Calculated properties

| Compound | Space group | System | Theory | Result |
|---|---|---|---|---|
| Pt14CuIn | Amm2 | - | r²SCAN | Pt 5d PDOS at E_F (states/eV/Pt atom) 1.38; Cu 3d PDOS at E_F (states/eV/Cu atom) 0.22; In 5s PDOS at E_F (states/eV/In atom) 0.083; In 5p PDOS at E_F (states/eV/In atom) 0.15 |
| cubic Ti3Sn | Pm-3m, No. 221 | barium substitutional on titanium (BaTi), 1 in 24 | GGA-PBEsol | substitutional energy 2.76 eV |